Calculated properties

| formula | space group | theory | total spin moment per formula unit [μB] |
|---|---|---|---|
| MgInPTe | No. 31 | HSE06 | 0.00 |